DFT results

According to r2SCAN + SOC, free carriers (electrons) in tetragonal Ta3B2 in P4/mbm (remark: The undoped crystal's own electrons and holes change the coefficient by 10 μV/K or more up to 10²¹ per cm³ at 300 K, up to 10²¹ at 600 K and up to 10²¹ at 900 K, and the second set's often at heavier doping and lower temperature too. Those values, of which some even have their sign reversed, hang on the overlap, and on giving electrons and holes the same relaxation time. r2SCAN can close a real gap) has a 900 K Seebeck coefficient when doped to 1e+18 carriers per cubic centimeter of 15 uV/K, a 900 K Seebeck coefficient when doped to 1e+19 carriers per cubic centimeter of 15 uV/K, a 900 K Seebeck coefficient when doped to 1e+20 carriers per cubic centimeter of 15 uV/K and a 900 K Seebeck coefficient when doped to 1e+21 carriers per cubic centimeter of 16 uV/K.
According to r²SCAN, rhombohedral LiAg2InCl6 in R3 has a magnitude of C_Q(In) of 2.22 MHz and a highest pure quadrupole resonance frequency of indium of 0.370 MHz.
According to r²SCAN, hexagonal Zr2V3Fe in P63/mmc has a cell volume per atom of 16.3 Å³ per atom.
According to r²SCAN, tetragonal YFe4Sb2 in P42/mnm has a ħω_p of 2.72 eV, a Fermi-surface rms average of v_F of 2.99 ×10⁵ m/s, a resistivity–mean free path product (ρλ) of 23.3 ×10⁻¹⁶ Ω m², a lowest Drude plasma frequency of 2.20 eV, a maximum Drude plasma frequency of 3.55 eV and a ρλ along the most favorable axis of 15.7 ×10⁻¹⁶ Ω m².
According to r²SCAN, TiIrCdAl in F-43m has a lowest zone-center optical phonon frequency (negative if imaginary) of 103.8 cm-1.
At the r²SCAN level, BaGe3 in I4/mmm shows a CIE 1976 lightness of 81, a color coordinate a* of -1, a CIE b* of 4 and a C* of 4.
At the r²SCAN level, La2Mg4RuPt in Amm2 shows a principal component of the electric field gradient at the ruthenium site of 13.2 ×10²¹ V/m², a quadrupole asymmetry parameter for ruthenium of 0.54, a magnitude of C_Q(Ru) of 147 MHz and a highest pure quadrupole resonance frequency of ruthenium of 41.8 MHz.
According to r²SCAN, rhombohedral Au3In3Sb in R-3 has a real permittivity ε′ at 633 nm of -22 and a dielectric loss factor ε″ at 633 nm wavelength of 18.